compound; space group; case; functional; result
1T-VTe2; P-3m1; -1.5% biaxial strain in the (0001) plane; r2SCAN+D3(BJ); "density of states within about 0.2 eV of the Fermi energy 0.679 states/eV per atom; mean Fermi velocity ⟨v_F⟩ 2.366 10⁵ m/s; spin polarization P close to the Fermi level 73.79 %; largest atomic spin magnetic moment 1.614 μ_B; E_strained − E_unstrained 3.005 meV atom⁻¹; mean in-plane stress (negative in compression) -1.057 GPa"
monoclinic PtNb2Se6; C2/m, no. 12; at 3 GPa; HLE17; density of states within about 0.2 eV of the Fermi energy 0.162 states/eV per atom